1. orthorhombic BeB<sub>2</sub>C<sub>2</sub> (Pmc2<sub>1</sub>): r²SCAN cell volume 79.20 Å³, number of atoms in the cell 10
2. tetragonal indium gallium sulfide InGaS<sub>2</sub> (P4/mmm): GGA-PBE cell volume 83.56 Å³, number of formula units Z 1, volume per atom 20.89 Å³
3. trigonal gallium aluminum selenide Ga<sub>7</sub>AlSe<sub>8</sub> (P3m1): rVV10 cell volume 410.9 Å³, number of formula units Z 1
4. monoclinic Cd<sub>3</sub>ZnSe<sub>3</sub>S (Pm): PET-OMat-S+D3(BJ) (machine-learned potential) cell volume 209.2 Å³, number of formula units Z 1
5. Sr3OS2 (P-3m1): mBEEF cell volume (6 atoms) 145.5 Å³
6. rhombohedral Cd<sub>5</sub>Se<sub>4</sub>Te (R3m): HSE cell volume (hexagonal axes) 905.9 Å³, number of formula units Z 3
7. Hg2Be3S3Te2 (R3m): GGA-PBEsol cell volume (hexagonal axes) 639.0 Å³, number of formula units Z 3
8. monoclinic calcium nickel iridium oxide Ca<sub>15</sub>NiIr<sub>4</sub>O<sub>24</sub> (P2): r²SCAN+U cell volume (44 atoms) 552.6 Å³, volume per atom 12.56 Å³
9. orthorhombic titanium oxide TiO<sub>2</sub> (Pnma): Buckingham (force field) cell volume 205.3 Å³, number of formula units Z 4
10. monoclinic AgSi<sub>2</sub>P<sub>3</sub> (Cc): r²SCAN+rVV10 cell volume (24 atoms) 461.0 Å³
11. orthorhombic vanadium niobium oxide VNbO<sub>4</sub> (Pbcn): SevenNet-0 (machine-learned potential) cell volume 271.9 Å³, number of formula units Z 4, volume per atom 11.33 Å³
12. hexagonal Ti-Ag compound TiAg<sub>2</sub> (P6/mmm): EAM (force field) cell volume 53.31 Å³, number of atoms in the cell 3
13. rhombohedral ScZrBBr<sub>2</sub> (R3m): rev-vdW-DF2 cell volume (hexagonal axes, 15 atoms) 316.8 Å³, volume per atom 21.12 Å³
14. tetragonal La-Nb-Ru compound LaNb<sub>2</sub>Ru<sub>3</sub> (P4/mmm): r²SCAN+SOC cell volume (Z = 1) 108.0 Å³
15. tetragonal Ca-Au compound Ca<sub>2</sub>Au (I4/mmm): SCAN cell volume 174.9 Å³, number of atoms in the cell 6
16. B2HfO5 (P21/c): SevenNet-0 (machine-learned potential) cell volume (32 atoms) 276.8 Å³